IrIn6 in #123 was studied in r²SCAN, where its unit-cell volume equals 168.3 Å³ and its number of formula units Z equals 1.
Within r²SCAN, NaLaCo2O6 in I222 is found to have a unit-cell volume (20 atoms) of 211.8 Å³ and a volume per atom of 10.59 Å³.
Ti2NbAl2 in #12 was studied in r²SCAN, where its unit-cell volume equals 989.4 Å³ and its number of atoms in the cell equals 60.
Cr3Co3GeAs2 in #189 was studied in GGA-PBE, where its unit-cell volume (Z = 1) equals 117.0 Å³ and its volume per atom equals 13.00 Å³.
Within GGA-PBE, LiGaSe2 in Pna21 is found to have a unit-cell volume of 386.6 Å³ and a number of atoms in the cell of 16.
Zn2CdAl3Bi3Te3 in Cm was studied in GGA-PBEsol, where its unit-cell volume equals 741.4 Å³ and its number of formula units Z equals 2.
CsLiH2O2 in Pm was studied in GGA-PBEsol, where its unit-cell volume equals 90.85 Å³, its number of atoms in the cell equals 6 and its volume per atom equals 15.14 Å³.
Ca3Ga2O6 in #139 was studied in r²SCAN, where its unit-cell volume (Z = 2) equals 271.2 Å³ and its volume per atom equals 12.33 Å³.
Within r²SCAN, ZrIr in #63 is found to have a unit-cell volume (Z = 8) of 292.8 Å³.
InF3 in R-3c was studied in HSE, where its unit-cell volume (hexagonal axes, Z = 6) equals 395.3 Å³.
TmMn2Ge2 in #139 was studied in GGA-PBEsol, where its unit-cell volume (Z = 2) equals 161.0 Å³.
Within CHGNet 0.3.0 (machine-learned potential), B2 NiMn in #221 is found to have a unit-cell volume (Z = 1) of 24.79 Å³.
Within r²SCAN, Cu3O2F2 in #14 is found to have a unit-cell volume (14 atoms) of 159.6 Å³ and a volume per atom of 11.40 Å³.
Within r²SCAN+U, SrMgCoF6 in #163 is found to have a unit-cell volume of 251.8 Å³ and a number of formula units Z of 2.
Within MACE-MPA-0 (machine-learned potential), Hg5S3Te2 in #119 is found to have a unit-cell volume of 617.4 Å³ and a number of formula units Z of 2.
Within PET-OMAD-S (machine-learned potential), TlCdBr3 in #62 is found to have a unit-cell volume of 582.0 Å³ and a number of formula units Z of 4.
NaCl-type ScS was studied in r²SCAN+rVV10, where its unit-cell volume equals 140.1 Å³, its number of atoms in the cell equals 8 and its volume per atom equals 17.51 Å³.
In6AsSb5 in Pmm2 was studied in GGA-PBEsol, where its unit-cell volume equals 402.3 Å³ and its number of atoms in the cell equals 12.
orthorhombic Cu2ZnSiS4 was studied in AM05, where its unit-cell volume equals 282.4 Å³ and its number of formula units Z equals 2.
Within r²SCAN, NiAs-type PtSb in #194 is found to have a unit-cell volume of 83.84 Å³ and a number of formula units Z of 2.
Y3InGa3AlN8 in #6 was studied in GGA-PBE, where its unit-cell volume equals 232.4 Å³ and its number of formula units Z equals 1.
Ba2Mg in #140 was studied in GGA-PBEsol, where its unit-cell volume equals 570.1 Å³ and its number of formula units Z equals 4.
NiReO4 in #65 was studied in GGA-PBE, where its unit-cell volume equals 125.6 Å³, its number of atoms in the cell equals 12 and its volume per atom equals 10.47 Å³.
Within r²SCAN+SOC, Cs3Sc2AlSb3H3 in R3 is found to have a unit-cell volume (hexagonal axes) of 1157 Å³ and a number of formula units Z of 3.